DFT results

RPBE gives the (10-10) surface of HfMnAs2 (P-3m1) a RPBE activation energy for H₂ dissociation from the gas phase of 0.65 eV, a RPBE energy of the H₂ dissociation transition state relative to the gas-phase molecule and clean surface of 0.65 eV and a dissociative chemisorption energy of H₂ with fragments on neighbouring sites at the RPBE level of 0.58 eV.